Calculated properties

formula; symmetry; method; result
orthorhombic SrAu3In3; Pmmn; DFT-r2SCAN; DOS at E_F with SOC 0.35 per eV per atom
Ti4Sb2AsP; P-3m1; DFT-r2SCAN; DOS at E_F with SOC 0.36 per eV per atom
tetragonal Rh4PtIn5; P4/mmm; DFT-r2SCAN; DOS at E_F with SOC 0.37 per eV per atom
triclinic Ni5IrZn2; P-1; DFT-r2SCAN; "DOS at E_F with SOC 0.76 per eV per atom; cohesive energy with SOC 4.11 eV/atom"
hexagonal Sc3Zr3IrTe2; P-62m; DFT-r2SCAN; DOS at E_F with SOC 0.70 per eV per atom
monoclinic Pd2Pt3B2; C2/m; DFT-r2SCAN; DOS at E_F with SOC 0.35 per eV per atom
tetragonal Zr2VPt; P4/mmm; DFT-r2SCAN; "DOS at E_F with SOC 0.79 per eV per atom; cohesive energy with SOC 5.80 eV/atom"
tetragonal Ti2RhPt9; P4/mmm; DFT-r2SCAN; "DOS at E_F with SOC 0.90 per eV per atom; cohesive energy with SOC 5.68 eV/atom"